r2SCAN+rVV10 gives the hexagonal TaB₂ (0001)/rhombohedral ZnSnF₆ (011̄2) interface (remark: this method failed a lab check: work of separation) a work per unit area to separate the interface into two free surfaces of 2.42 J/m^2.

HISS predicts that the (11-20) surface of KIBr2 (R-3m) (7.9 Å film) has a calculated bandgap energy of 3.42 eV.

r2SCAN+U gives monoclinic BaCrF₇Zn (No. 14) a principal component of the electric field gradient at the barium site of 4.82 ×10²¹ V/m², an EFG asymmetry (Ba) of 0.97, an absolute value of eQV_zz/h at the barium nucleus of 27.5 MHz, a highest nuclear quadrupole resonance frequency of barium of 15.7 MHz, a principal component of the electric field gradient at the zinc site of -4.53 ×10²¹ V/m² and an EFG asymmetry (Zn) of 0.17.

r2SCAN shifted to the HSE06 gap predicts that orthorhombic F₈Mg₂SrZn (No. 65) has a refractive index n along [100] at λ = 589 nm of 1.42, a refractive index nb at 589 nm of 1.42 and a refractive index at 589 nm for light polarized along c of 1.43.

DFT-r2SCAN gives triclinic Cu₅O₁₃Sc₅ (No. 1) a crystal density of 4.69 g/cc, an energy relative to competing phases of 60 meV atom⁻¹ and an E_coh of 5.69 eV per atom.

the study of a defect in DD-RSH-CAM (with r2SCAN+rVV10's lattice and size correction) gives an interstitial Mg atom in monoclinic Ga₂GeI₈ (No. 12) a DD-RSH-CAM donor ionization energy of 1.44 eV and a DD-RSH-CAM depth of the defect's deepest level from the nearer band edge of 1.44 eV.

DFT-r2SCAN gives tetragonal Sc₅Y₃ (No. 123) a magnetic moment per atom of 0.04 μB per atom.

r2SCAN+rVV10 predicts that monoclinic La₄N₂SeTe₂ (No. 12) has a lanthanum 5d occupation number per atom of 1.7, a centre of gravity of the occupied La 5d states with respect to the top of the valence band of -2.33 eV, a lanthanum 4f occupation number per atom of 0.2, a centre of gravity of the occupied La 4f states with respect to the top of the valence band of -1.25 eV, a nitrogen 2p occupation number per atom of 3.8 and a centre of gravity of the occupied N 2p states with respect to the top of the valence band of -1.45 eV.

DFT-r2SCAN predicts that V3O7(OH) (P21/m) has an optical dielectric constant calculated with r2SCAN of 4.83.

r2SCAN+rVV10 predicts that MgSe₄Y₂ spinel (T/K = 600) has a median mean free path of heat carriers of 42 nm, a thermal-conductivity-weighted median phonon group velocity of 2.1 km s⁻¹ and a median lifetime of heat-carrying phonons of 17 ps.

rVV10 gives HfZrTiTe5S (P1) a V/N of 29.3 Å³ per atom.

DFT-r2SCAN predicts that a self-trapped electron in RuGa3 (P42/mnm) (remark: no self-trapped carrier was found) has a self-trapping energy of 0.00 eV.

DFT (LDA) gives the neutral Cd vacancy (site 4 of 5) in trigonal Cd₅HgSeTe₅ (No. 156) (periodic cell with 36 atoms) (remark: doubtful) a net magnetic moment of the simulation cell (spin only) of 0.000 μ_B.

r2SCAN shifted to the HSE06 gap predicts that SrAg2GeO4 (I222) has a calculated absorption onset energy minus bandgap of 1.33 eV, a photon energy at which the direct absorption coefficient reaches 10 μm⁻¹ of 3.86 eV, a direct absorption coefficient at 589 nm of 0.00 per μm and a maximum theoretical PV efficiency for a 0.5-micrometer-thick absorber (direct absorption only) of 4.9 %.

r2SCAN+rVV10 predicts that C3H6BiI2NS2 (C2/c) has an absolute value of eQV_zz/h at the bismuth nucleus of 228 MHz and a highest nuclear quadrupole resonance frequency of bismuth of 37.6 MHz.

DFT-PBEsol gives a substitutional Fe impurity at the Cr site in tetragonal CrN (No. 87) (1 of 12 replaced) a ΔE_sub of 0.77 eV.

DFT-r2SCAN gives monoclinic Au₂Pd₂Sc₃ (No. 12) a principal component of the electric field gradient at the palladium site of -1.87 ×10²¹ V/m², an absolute value of eQV_zz/h at the palladium nucleus of 29.9 MHz and a highest nuclear quadrupole resonance frequency of palladium of 8.94 MHz.

Measurements on Eu3In2P4 (Pnnm) find a band gap of 0.5 eV (approximate, from ln rho = Eg/2kT fit over 130-300 K, resistivity vs temperature). r2SCAN+rVV10 predicts that orthorhombic Eu₃In₂P₄ (No. 58) has a calculated bandgap energy of 0.00 eV.

r2SCAN with HSE06 band edges gives Zr vacancy in SrZrO3 (Pnma) (in the growth that favours it most) an energy of defect formation with the Fermi level at the gap centre of 2.59 eV.

DFT-r2SCAN gives tetragonal In₂PdSiSr (No. 107) a lightness (L*) of 81, a redness (a*) of -3, a CIELAB b* of 0.00 and a CIELAB chroma C* of 3.

DFT-r2SCAN predicts that a self-trapped hole (STH) in delafossite AgO₂Rh (No. 166) (remark: no self-trapped carrier was found) has a self-trapping energy of 0.00 eV.

r2SCAN + spin-orbit coupling gives p-type conduction in cubic As₃Rh (No. 204) (remark: The undoped crystal's own electrons and holes change the coefficient by 10 μV/K or more up to 10¹⁸ per cm³ at 300 K, up to 10¹⁹ at 600 K and up to 10¹⁹ at 900 K, and the second set's often at heavier doping and lower temperature too. Those values hang on the gap, and on giving electrons and holes the same relaxation time. r2SCAN can close a real gap. HSE06 gives these bands a gap of 0.04 eV) a Seebeck coefficient at 900 K and a carrier concentration of 1e+18 cm⁻³ of 32 μV/K, a Seebeck coefficient at 900 K and a carrier concentration of 1e+19 cm⁻³ of 43 μV/K and a Seebeck coefficient at 900 K and a carrier concentration of 1e+20 cm⁻³ of 72 μV/K.

DFT-r2SCAN gives orthorhombic AlBaPt (No. 62) a principal component of the electric field gradient at the barium site of -3.77 ×10²¹ V/m², an EFG asymmetry (Ba) of 0.73, an absolute value of eQV_zz/h at the barium nucleus of 21.5 MHz, a highest nuclear quadrupole resonance frequency of barium of 11.7 MHz, a principal component of the electric field gradient at the aluminum site of 2.65 ×10²¹ V/m² and an EFG asymmetry (Al) of 0.07.

r2SCAN with HSE06 band edges gives the Ca vacancy in orthorhombic Ca₃N₃V (No. 63) (Wyck. 4c, x/a = 0, y/b = 0.11, z/c = 0.25) (remark: further charges may be stable) a zero-phonon energy for electron capture at a centre of charge -1 of 0.95 eV, a Franck-Condon shift dFC for capture of an electron by a center of charge -1 of 0.22 eV, an average phonon energy for electron capture in charge state -1 of 59 meV, a lower bound on the Huang–Rhys factor S for electron capture in charge state -1 of 3.7, a classical electron capture barrier ΔEb (initial charge -1) of 0.61 eV and a photoluminescence peak energy for radiative recombination of a conduction-band electron with the defect in charge state -1 of 0.73 eV.